formula; space group; system; theory; result
orthorhombic LuNaO4Si; Pnma; -; DFT-r2SCAN; "mh* along b 2.3 m₀; effective mass of holes in the a direction 7.1 m₀; hole effective mass along the c axis 9.9 m₀"
rhombohedral Co2Fe3; R-3m; -; DFT-r2SCAN; "ρλ along the worst axis 9.20 ×10⁻¹⁶ Ω m²; transport spin polarization 67 %"
monoclinic Au6HfMn; C2/m; uniaxial strain ε = +1.2% along [010]; DFT-HSE06; atomic volume 17.7 Å³/atom
orthorhombic Al3Ir2Rh; Cmmm; -2% isotropic strain within the (001) plane; DFT-PBEsol; "energy relative to the unstrained structure 10.03 meV/atom; half-trace of the in-plane stress tensor (compression negative) -4.903 GPa"
ScZrV2Sb2; I4mm; -; DFT-r2SCAN; "magnitude of the Zr quadrupole coupling constant 21.2 MHz; highest NQR transition frequency for Zr 6.37 MHz; electric field gradient Vzz at V -1.05 ×10²¹ V/m²; EFG asymmetry parameter η at the V site 0.16; magnitude of the V quadrupole coupling constant 1.32 MHz; highest NQR transition frequency for V 0.282 MHz"
MgO; Fm-3m; N on O's site next to a vacancy of O; DFT-HSE06; "net spin moment at charge +2 1 Bohr magnetons; net spin moment at charge +1 0 Bohr magnetons; net spin moment at charge 0 1 Bohr magnetons; net spin moment at charge -1 0 Bohr magnetons"
tetragonal LaOSbZn; P4/nmm; substitutional Zr impurity at the La site, in the growth limit that most favours this defect; r2SCAN with HSE06 band edges; formation energy (EF = Eg/2) 1.06 eV
tetragonal Ga2MgN4Sn; I-42m; -; a fit to the RPA's screening (on r2SCAN's bands); range-separation parameter μ 1.37 Å⁻¹